Calculated properties

r²SCAN gives rhombohedral InAl$_{3}$P$_{3}$Sb (R3m, #160) a lowest optical phonon frequency at Γ (imaginary shown as negative) of 49.31 cm^-1. PET-MAD-S 1.6 (machine-learned potential) gives Hg3Cu7 (C2/m) a lowest optical phonon frequency at Γ (imaginary shown as negative) of 53.12 cm^-1. r²SCAN gives CaIrSi3 (I4mm) a lowest optical phonon frequency at Γ (imaginary shown as negative) of 143.5 cm^-1. PBEsol gives tetragonal Tl$_{2}$MgF$_{4}$ (I4/mmm, #139) a lowest optical phonon frequency at Γ (imaginary shown as negative) of 36.43 cm^-1, a ⟨ε$_{∞}$⟩ of 3.571, a zero-frequency electronic refractive index (directional average) of 1.890 and a double refraction (n$_{e}$ − n$_{o}$) of -0.055. PET-OMAD-S (machine-learned potential) gives cubic MgLa$_{2}$Al (Fm-3m, #225) a lowest optical phonon frequency at Γ (imaginary shown as negative) of 105.5 cm^-1. PBEsol gives hexagonal NaLuO$_{2}$ (P6$_{3}$/mmc, #194) (uniaxially strained by -2% along [1-100]) a lowest optical phonon frequency at Γ (imaginary shown as negative) of 32.37 cm^-1, a ⟨ε$_{∞}$⟩ of 3.733 and a zero-frequency electronic refractive index (directional average) of 1.932. rev-vdW-DF2 gives r-BN (R3m) a lowest optical phonon frequency at Γ (imaginary shown as negative) of 741.0 cm^-1 and an orientation-averaged phonon thermal conductivity at 300 K for isotopically pure material of 295.8 W/(m K). HSE06 predicts that LiRuF6 (P312) (+3% biaxial strain in the (11-20) plane, other dimensions held) has a lowest optical phonon frequency at Γ (imaginary shown as negative) of 87.41 cm^-1. PET-OMAD-S (machine-learned potential) predicts that Ta4Au (Fmmm) has a lowest optical phonon frequency at Γ (imaginary shown as negative) of 36.12 cm^-1. PBEsol gives ReB2-type RuB$_{2}$ (uniaxially strained by +2% along [0001], zero transverse strain) a lowest optical phonon frequency at Γ (imaginary shown as negative) of 173.6 cm^-1. PBEsol gives trigonal Ta$_{2}$PtAl$_{3}$ (P3m1, #156) a lowest optical phonon frequency at Γ (imaginary shown as negative) of -46.23 cm^-1. PET-OMat-S (machine-learned potential) gives α-WP$_{2}$ ((100) biaxial strain, ε = +3%) a lowest optical phonon frequency at Γ (imaginary shown as negative) of 124.8 cm^-1. PBEsol predicts that Ruddlesden–Popper Sr$_{3}$Ti$_{2}$O$_{7}$ (I4/mmm, #139) has a lowest optical phonon frequency at Γ (imaginary shown as negative) of 82.77 cm^-1, an average lattice thermal conductivity at 300 K of 4.290 W/(m K), a phonon thermal conductivity perpendicular to the c-axis at 300 K of 5.121 W/(m K), a phonon thermal conductivity along the c-axis at 300 K of 2.628 W/(m K) and an orientation-averaged phonon thermal conductivity at 300 K for isotopically pure material of 4.299 W/(m K). r2SCAN+rVV10 gives orthorhombic CuSiO$_{3}$ (Pmma, #51) (remark: not the ground state; doubtful) a lowest optical phonon frequency at Γ (imaginary shown as negative) of 46.72 cm^-1. HSE06 predicts that monoclinic AlInGaBAs$_{4}$ (Pm, #6) (at p = 1.5 GPa) has a lowest optical phonon frequency at Γ (imaginary shown as negative) of 60.65 cm^-1. PET-MAD-S 1.6 (machine-learned potential) predicts that trigonal InGa$_{2}$AlAs$_{4}$ (P3m1, #156) has a lowest optical phonon frequency at Γ (imaginary shown as negative) of 43.36 cm^-1.